First-principles data

Task: estimate the HSE06 with spin–orbit coupling result for electrons in the conduction band of O12Sc6W in R-3 (remark: The electrons are so heavy that they may hop rather than move in bands, which the calculation assumes).
Answer: highest power factor over relaxation time (300 K) 4.8 ×10¹⁰ W/(m K² s), highest power factor over relaxation time (600 K) 3.5 ×10¹⁰ W/(m K² s) and highest power factor over relaxation time (900 K) 3.2 ×10¹⁰ W/(m K² s)

Q: What does DFT-r2SCAN give for Ag2Ba2O2Se2Zn in I4/mmm?
A: The distance to the next valence band is 0.00 eV.